Crystal; Space group; Theory; E_f [eV/atom]
Y4O; Pm-3m, #221; r2SCAN meta-GGA; -1.15